First-principles data

r2SCAN + spin-orbit coupling run on TiZrCa2Ge2O10 (P-1, triclinic), conduction electrons finished: max. power factor/τ (T = 300 K) = 8.9 ×10¹⁰ W/(m K² s), max. power factor/τ (T = 600 K) = 8.7 ×10¹⁰ W/(m K² s), max. power factor/τ (T = 900 K) = 8.2 ×10¹⁰ W/(m K² s)
GW (G₀W₀@r2SCAN) run on Al2Ca4Si2O11 (C2, monoclinic) finished: theoretical band gap Eg = 7.81 eV
r2SCAN meta-GGA run on NbBaSbO6 (Cm, monoclinic) finished: volume per atom = 15.9 Å³ per atom
r2SCAN meta-GGA run on SnRhCa (P-62m, hexagonal) finished: absorption cross section per unit volume of a small sphere in water from 400 to 700 nm = 22 μm²/μm³, absorption cross section per unit volume of a small sphere in water from 700 to 1350 nm = 4.8 μm²/μm³
r2SCAN meta-GGA run on Ca3Er2UN6 (C2/m) (remark: 4f levels left out) finished: ΔE_hull = 0.0 meV/atom, theoretical density = 7.42 g cm⁻³
r2SCAN meta-GGA run on C54 TiGe2 (Fddd, orthorhombic), (010)-oriented surface, 6.4 Å thick film finished: surface energy γ = 1.25 J/m^2
DFT-LDA run on MoWSi4 (P4/nmm, tetragonal) finished: E_f = -0.51 eV per atom
DFT-LDA run on Al3Ga (Pm-3m) finished: volume per atom = 15.9 Å³ per atom
BLYP run on Bi2Ca5O2 (P4/mmm, tetragonal), (001) in-plane biaxial strain of +1.2% finished: theoretical band gap Eg = 0.88 eV
r2SCAN + spin-orbit coupling run on CrCa3N4 (Pnma, orthorhombic), conduction electrons finished: max. power factor/τ (T = 300 K) = 5.8 ×10¹⁰ W/(m K² s), max. power factor/τ (T = 600 K) = 15 ×10¹⁰ W/(m K² s), max. power factor/τ (T = 900 K) = 21 ×10¹⁰ W/(m K² s)
HSE06 hybrid DFT run on CaKPO4 (Pnma, orthorhombic) finished: theoretical lowest direct bandgap = 7.22 eV, theoretical electronic band gap Eg with SOC included = 7.22 eV
optB88-vdW run on Ga2Fe6B (P31m, trigonal), neutral iron on the gallium site (FeGa), 27-atom supercell finished: density of states within about 0.4 eV of the Fermi energy = 0.751 states/eV per atom, spin polarization around the Fermi energy = -36.33 %, total spin magnetic moment of the cell = 42.61 μ_B, maximum spin magnetic moment on a single atom = 2.506 μ_B
r2SCAN meta-GGA run on PuMgN2 (C2/m, monoclinic) finished: theoretical lowest direct bandgap = 0.59 eV, theoretical electronic band gap Eg with SOC included = 0.45 eV
HSE06 hybrid DFT run on Cu2GeSSe2 (Cmc21), +2.4% biaxial strain in the (010) plane finished: volume per atom = 21.4 Å³ per atom
PET-OMat-S (machine-learned potential) run on Sn2Si3C4Ge (R3m, rhombohedral), 6 GPa (remark: without LO-TO splitting) finished: top zone-centre optical mode = 850 cm-1
r2SCAN meta-GGA run on Au7Mg12Ca2 (P-6, hexagonal) finished: stiffness matrix element C11 = 87.3 GPa, stiffness matrix element C12 = 50.9 GPa, stiffness matrix element C13 = 55.3 GPa, stiffness matrix element C33 = 67.7 GPa, stiffness matrix element C44 = 29.2 GPa
r2SCAN+rVV10 run on Cu2GaAlTe4 (I-4), neutral Te vacancy, Te-rich finished: defect formation energy = 2.96 eV
r2SCAN+rVV10 with HSE06 band edges run on chalcostibite-type CuSbSe2, antimony-site vacancy (VSb), at the chemical potential limit most favorable to the defect (remark: further charges may be stable) finished: ΔEf(q = +1) with the Fermi energy at the VBM = 1.51 eV, ΔEf(q = -3) with the Fermi energy at the VBM = 2.44 eV
HSE06 hybrid DFT run on Ag2B2Te3Se (C2) finished: largest normal-mode wavenumber at the simulation cell's Brillouin-zone center = 567.4 cm-1
r2SCAN+rVV10 run on monolayer GaS on Sb(0001) finished: unrelaxed separation energy per unit area = 0.201 J/m^2, vertical distance between the monolayer and the surface = 3.58 Å, contact work function = 4.21 eV, change in E_vac after adding the 2D layer = -0.0787 eV
r2SCAN meta-GGA run on Na2BaMgP2O8 (P-3, trigonal) finished: E_f = -2.81 eV per atom
r2SCAN meta-GGA run on MnAu4 (I4/m), (101) surface, ending in Mn over Au finished: electron work function = 3.96 eV
r2SCAN + spin-orbit coupling run on OsGe2 (C2/m, monoclinic) (remark: The undoped crystal's own electrons and holes change the coefficient by 10 μV/K or more up to 10²⁰ per cm³ at 300 K, up to 10²⁰ at 600 K and up to 10²¹ at 900 K, and the second set's often at heavier doping and lower temperature too. Those values hang on the overlap, and on giving electrons and holes the same relaxation time. HSE06 gives these bands a gap of 0.22 eV) finished: σ/τ at zero doping and T = 300 K = 8.6 ×10¹⁸ per Ω m s, σ/τ at zero doping and T = 600 K = 15 ×10¹⁸ per Ω m s, σ/τ at zero doping and T = 900 K = 23 ×10¹⁸ per Ω m s
r2SCAN meta-GGA run on Cu2Ti3O (P4_132, cubic) finished: electric field gradient Vzz at Ti = 3.12 ×10²¹ V/m², ηQ(Ti) = 0.78, absolute value of the nuclear quadrupole coupling constant of titanium = 18.7 MHz, maximum titanium nuclear quadrupole resonance (NQR) frequency = 3.74 MHz, electric field gradient Vzz at Cu = -0.94 ×10²¹ V/m², ηQ(Cu) = 0.40
r2SCAN+rVV10 run on Rb2Se3 (110)/copper indium sulfide (101) finished: work of separation = 0.557 J/m^2, shortest interatomic distance across the interface = 2.59 Å, interface dipole potential = -1.44 eV
MS1 run on Hf2VS4Te2 (Cm) finished: density of states within about 0.2 eV of the Fermi energy = 0.318 states/eV per atom, spin polarization around the Fermi energy = 52.85 %, maximum spin magnetic moment on a single atom = 1.590 μ_B
r2SCAN+rVV10 run on CH3KO4S (P2_1/c, monoclinic) finished: geometric thickness of one layer (without vdW radii) = 9.30 Å, layer strain upon isolation from the bulk = -0.2 %, bulk interlayer spacing = 9.01 Å, closest atomic contact between neighboring layers = 2.22 Å
SCAN+rVV10 run on K2YScTe4 (P2/m), P substituting for Te (next to 3 K, 1 Sc and 2 Y), 1 in 16 (remark: doubtful: it includes the strain energy of another functional's geometry) finished: substitutional energy = 1.73 eV
r2SCAN+U run on PaFeSr2O6 (Fm-3m, cubic) finished: magnetic moment = 0.00 Bohr magnetons per atom
r2SCAN meta-GGA run on Al2BaSiS6 (P1, triclinic) (remark: signs depend on the cell's orientation) finished: Pockels coefficient r33 = -2.53 pm/V, Pockels coefficient r21 = 1.66 pm/V, Pockels coefficient r43 = 1.59 pm/V, Pockels coefficient r22 = -1.54 pm/V, Pockels coefficient r11 = -1.54 pm/V, Pockels coefficient r62 = 1.49 pm/V
r2SCAN meta-GGA run on alumina covered by crystalline NbScC2, interfacial oxygen 7 nm⁻² (remark: a learned potential made the glass) finished: vacuum WF of the gate electrode with the dielectric removed = 4.798 eV
r2SCAN meta-GGA run on PdSr4Se3 (R-3m, rhombohedral) finished: volume per atom = 30.7 Å³ per atom